First-principles data

Compound & Space group & Method & Result \\
\hline
monoclinic W$_{2}$Te$_{3}$ & C2/m, #12 & r2SCAN+rVV10 & unit-cell volume 1562 Å³; number of atoms in the cell 60 \\
HgBiO2 & P63/mmc & PBE & unit cell volume 162.0 Å³; number of formula units Z 2 \\
monoclinic Ga$_{2}$Al$_{2}$PSb$_{2}$As & C2, #5 & PET-OMat-S (machine-learned potential) & volume of the unit cell 413.6 Å³; number of formula units Z 2 \\
hexagonal YScO$_{3}$ (yttrium orthoscandate) & P6$_{3}$/mmc, #194 & PBE & unit cell volume 136.9 Å³; number of atoms in the cell 10 \\
orthorhombic Cs$_{2}$KRbMg$_{2}$Cd$_{2}$Sb$_{4}$ & Fmm2, #42 & SCAN & volume of the unit cell 1684 Å³; number of formula units Z 4; volume per atom 35.09 Å³ \\
trigonal Zr$_{2}$TiMoS$_{8}$ & P-3m1, #164 & rev-vdW-DF2 & unit-cell volume (Z = 1) 241.6 Å³; volume per atom 20.13 Å³ \\
Cu6In2N & Fm-3m & SG4 & conventional cell volume 469.0 Å³; number of atoms in the cell 36 \\
tetragonal BaAg$_{4}$Ga$_{2}$ & I4/mmm, #139 & r²SCAN & conventional cell volume 290.8 Å³; number of atoms in the cell 14 \\
orthorhombic MgSnN$_{2}$ (magnesium tin nitride) & Pna2$_{1}$, #33 & r²SCAN & unit cell volume (Z = 4) 222.7 Å³ \\
Ni3AgAs3 & C2/m & r2SCAN+rVV10 & cell volume V 2037 Å³; number of formula units Z 20; volume per atom 14.55 Å³ \\
Cr3Si-type V$_{3}$Pt & - & HSE06 & unit-cell volume 108.0 Å³; number of atoms in the cell 8 \\
wurtzite magnesia & P6$_{3}$mc, #186 & PBE & cell volume 48.69 Å³; number of formula units Z 2 \\
AgSbS2 & Pnma & r²SCAN & unit cell volume (Z = 4) 382.4 Å³ \\
orthorhombic Ta$_{2}$VRe$_{2}$ & Cmcm, #63 & r²SCAN & unit cell volume 312.4 Å³; number of atoms in the cell 20; volume per atom 15.62 Å³ \\
hexagonal Li$_{2}$Cr$_{3}$NbO$_{8}$ & P6$_{3}$mc, #186 & r2SCAN+U & cell volume 282.5 Å³; number of formula units Z 2 \\
C4H3Br3N2 & P-1 & r2SCAN+rVV10 & volume of the unit cell 733.9 Å³; number of atoms in the cell 48; volume per atom 15.29 Å³ \\
triclinic Ag$_{2}$Hg$_{2}$Sc$_{2}$TeS$_{5}$ & P1, #1 & PBEsol & unit-cell volume 302.0 Å³; number of formula units Z 1 \\
cubic Mg$_{7}$Zn & Fm-3m, #225 & PBEsol+D3 & conventional cell volume 658.6 Å³; number of atoms in the cell 32 \\
orthorhombic K$_{2}$BaPbBi$_{2}$ & Pmc2$_{1}$, #26 & r2SCAN+rVV10 & unit cell volume 479.0 Å³; number of formula units Z 2 \\
TlTiVCl6 & C2/c & r2SCAN+U+rVV10 & cell volume (36 atoms) 984.6 Å³; volume per atom 27.35 Å³ \\
As2TeSeBr2 & Pm & rVV10 & cell volume 172.5 Å³; number of formula units Z 1 \\
tetragonal Na$_{3}$MnCl$_{5}$ & I4/mcm, #140 & r2SCAN+rVV10 & volume of the conventional unit cell 823.1 Å³; number of atoms in the cell 36 \\
tetragonal LaVO4 & I41/amd & PBEsol & volume of the conventional unit cell (24 atoms) 359.2 Å³; volume per atom 14.96 Å³ \\
rhombohedral SrI$_{2}$ (strontium diiodide) & R-3m, #166 & optB88-vdW & cell volume V (hexagonal axes) 411.5 Å³; number of formula units Z 3; volume per atom 45.72 Å³ \\
orthorhombic RbAg$_{2}$I$_{3}$ & Pnma, #62 & r2SCAN+rVV10 & cell volume 884.9 Å³; number of formula units Z 4 \\
monoclinic AlHTe$_{2}$ & Pm, #6 & r2SCAN+D4 & unit cell volume (Z = 2) 222.8 Å³ \\
TiPt4InSi & P4/mmm & r²SCAN & unit-cell volume (Z = 1) 112.2 Å³ \\
SrIn2Cl4 & C2/m & r2SCAN+rVV10 & cell volume 450.1 Å³; number of formula units Z 2; volume per atom 32.15 Å³ \\
fluorite-type ScH2 & Fm-3m & r²SCAN & unit cell volume 108.0 Å³; number of atoms in the cell 12; volume per atom 9.000 Å³ \\
orthorhombic CaSrSn$_{2}$O$_{6}$ & Amm2, #38 & PBEsol & unit cell volume 266.9 Å³; number of formula units Z 2 \\
tetragonal TaPdZn$_{2}$ & P4/mmm, #123 & PBEsol & volume of the unit cell (4 atoms) 58.46 Å³ \\
rhombohedral HfTiSi & R3m, #160 & PET-OMat-S (machine-learned potential) & unit cell volume (hexagonal axes, Z = 3) 173.4 Å³ \\